Calculated properties

| Formula | Functional | Shortest interfacial contact distance [Å] | Interface dipole [eV] |
|---|---|---|---|
| Fm-3m Cu(100) on R-3m CaGa2As2(10-14) | r²SCAN+rVV10 | 2.35 | 1.02 |
| rhombohedral MoB2 (10-14) on hexagonal ZnS (10-10) [4H polytype] | r²SCAN+rVV10 | 1.92 | -0.11 |